We ran MS1 on MnBiSe₃ (P2₁/m) and found that its magnetic moment is 3.49 μB per formula unit.